DFT results

monoclinic AsP3 (No. 8) | r²SCAN+rVV10 | single-layer strain on separation from the parent crystal -0.3 % | d_interlayer (bulk) 4.65 Å | minimum interlayer atom–atom distance 3.83 Å